{"formula": "Na3Eu3GaSb4", "sg": "No. 186", "case": "151Eu Mössbauer resonance", "xc": "r2SCAN+rVV10", "Eu Mössbauer isomer shift with respect to EuF3 [mm/s]": -10.9, "e²qQ for Eu [mm/s]": 5.42, "electric field gradient Vzz at Eu [×10²¹ V/m²]": 4.31, "(Vxx − Vyy)/Vzz at the Eu site": 0.76}
{"formula": "EuCoAs2", "sg": "Cmcm", "case": "151Eu Mössbauer spectrum", "xc": "r2SCAN", "Eu Mössbauer isomer shift with respect to EuF3 [mm/s]": -9.6, "e²qQ for Eu [mm/s]": -3.38, "electric field gradient Vzz at Eu [×10²¹ V/m²]": -2.69, "(Vxx − Vyy)/Vzz at the Eu site": 0.25}